Compound & Space group & Theory & Result \\
\hline
Cr5S8 & C2/m, no. 12 & r2SCAN meta-GGA & electrons per atom (filled shells, Cr 3d) 4.7; band centre from the Fermi level (filled shells, Cr 3d) -2.42 eV; electrons per atom (filled shells, S 3p) 4.6; band centre from the Fermi level (filled shells, S 3p) -3.16 eV \\
Bi4Te3 & R-3m & r2SCAN+rVV10 & electrons per atom (filled shells, Te 5p) 4.3; band centre from the Fermi level (filled shells, Te 5p) -3.02 eV \\
RhPS4 & P-1, no. 2 & r2SCAN+rVV10 & electrons per atom (filled shells, Rh 4d) 7.9; band centre from the valence band top (filled shells, Rh 4d) -2.42 eV; electrons per atom (filled shells, P 3p) 2.8; electrons per atom (filled shells, S 3p) 4.4; band centre from the valence band top (filled shells, S 3p) -3.26 eV \\
Co2VGe & Fm-3m & r2SCAN meta-GGA & electrons per atom (filled shells, Co 3d) 7.9; band centre from the Fermi level (filled shells, Co 3d) -2.75 eV; electrons per atom (filled shells, V 3d) 4.0; band centre from the Fermi level (filled shells, V 3d) -2.60 eV; electrons per atom (filled shells, Ge 4s) 1.4; band centre from the Fermi level (filled shells, Ge 4s) -10.71 eV \\